CuRuF₆ (space group #2)
functional: r2SCAN
E_hull: 0.0 meV per atom
cohesive energy (E_coh): 3.87 eV per atom
crystallographic density D_x: 4.67 g/cc